K5La4Si4O16F (#82) | DFT (r2SCAN) (remark: signs depend on the cell's orientation) | piezoelectric stress coefficient (e14): 0.01 C/m² | piezoelectric stress coefficient (e15): -0.04 C/m² | piezoelectric stress coefficient (e31): 0.16 C/m² | piezoelectric stress coefficient (e36): 0.05 C/m²
Bi2CuMnO6 (C2) | r2SCAN+U and HSE06 (remark: signs depend on the cell's orientation) | piezoelectric stress coefficient (e34): -0.96 C/m² | piezoelectric stress coefficient (e36): -0.04 C/m²
Ta2Co2GaSb (#122) | DFT (r2SCAN) (remark: signs depend on the cell's orientation) | piezoelectric stress coefficient (e14): 0.71 C/m² | piezoelectric stress coefficient (e36): 0.73 C/m²
Tb3Au3Sb4 (I-43d) | DFT (r2SCAN) (remark: signs depend on the cell's orientation) | piezoelectric stress coefficient (e14): -0.87 C/m²
Ta3SBr7 (#8) | r2SCAN+rVV10 and r2SCAN (remark: signs depend on the cell's orientation) | piezoelectric stress coefficient (e11): -0.09 C/m² | piezoelectric stress coefficient (e12): 0.10 C/m² | piezoelectric stress coefficient (e13): -0.01 C/m² | piezoelectric stress coefficient (e15): -0.03 C/m² | piezoelectric stress coefficient (e24): -0.05 C/m² | piezoelectric stress coefficient (e26): 0.10 C/m²
LiV2O5 (#31) | r2SCAN+U and HSE06 (remark: signs depend on the cell's orientation) | piezoelectric stress coefficient (e15): -0.56 C/m² | piezoelectric stress coefficient (e24): -0.13 C/m² | piezoelectric stress coefficient (e31): -0.26 C/m² | piezoelectric stress coefficient (e32): -0.29 C/m² | piezoelectric stress coefficient (e33): -0.94 C/m²
Zn2SnSiAs4 (#121) | DFT (r2SCAN) (remark: signs depend on the cell's orientation) | piezoelectric stress coefficient (e14): 0.10 C/m² | piezoelectric stress coefficient (e36): -0.04 C/m²
CuCoTeO6 (#7) | r2SCAN+U and HSE06 (remark: signs depend on the cell's orientation) | piezoelectric stress coefficient (e31): 0.14 C/m² | piezoelectric stress coefficient (e32): 0.17 C/m² | piezoelectric stress coefficient (e33): -0.12 C/m² | piezoelectric stress coefficient (e35): -0.05 C/m²
V3Mo(PO4)6 (#1) | r2SCAN+U and HSE06 (remark: signs depend on the cell's orientation) | piezoelectric stress coefficient (e31): 0.22 C/m² | piezoelectric stress coefficient (e32): 0.06 C/m² | piezoelectric stress coefficient (e33): 0.09 C/m² | piezoelectric stress coefficient (e34): 0.00 C/m² | piezoelectric stress coefficient (e35): -0.07 C/m² | piezoelectric stress coefficient (e36): -0.04 C/m²
Cu2Al2TeSe3 (#5) | DFT (r2SCAN) (remark: signs depend on the cell's orientation) | piezoelectric stress coefficient (e34): -0.03 C/m² | piezoelectric stress coefficient (e36): -0.01 C/m²
BiAl(BO3)2 (#5) | DFT (r2SCAN) (remark: signs depend on the cell's orientation) | piezoelectric stress coefficient (e34): -0.38 C/m² | piezoelectric stress coefficient (e36): 0.11 C/m²
BeZnGe2As4 (I-4) | DFT (r2SCAN) (remark: signs depend on the cell's orientation) | piezoelectric stress coefficient (e14): -0.13 C/m² | piezoelectric stress coefficient (e15): 0.02 C/m² | piezoelectric stress coefficient (e31): 0.03 C/m² | piezoelectric stress coefficient (e36): -0.15 C/m²
nickel titanate (#161) | r2SCAN+U and HSE06 (remark: signs depend on the cell's orientation) | piezoelectric stress coefficient (e15): 2.22 C/m² | piezoelectric stress coefficient (e22): 0.86 C/m² | piezoelectric stress coefficient (e31): 0.76 C/m² | piezoelectric stress coefficient (e33): 1.48 C/m²
Sr3HfV2O9 (#5) | r2SCAN+U and HSE06 (remark: signs depend on the cell's orientation) | piezoelectric stress coefficient (e34): 1.20 C/m² | piezoelectric stress coefficient (e36): 0.68 C/m²